First-principles data

Sc₃Ga₂Al₂N₇ in R3m, +2.4% uniaxial strain parallel to [112̄0] by r²SCAN => volume 10.1 Å³/atom
Ta₁₂MoO₃₃ in C2 by r2SCAN + spin-orbit coupling => valence spin splitting 0.00 meV, conduction spin splitting 0.00 meV
UCoAl in P6̄2m by r²SCAN => nearest neighbours (Co–Al) 2.51 Å, nearest neighbours (U–Co) 2.80 Å
Na₂RbPS₄ in I4̄2m by r²SCAN => lowest optical phonon at the zone centre (negative if imaginary) 59.99 cm⁻¹, mean electronic relative permittivity 3.368, long-wavelength refractive index (mean over directions) 1.835, birefringence (extraordinary less ordinary index) 0.010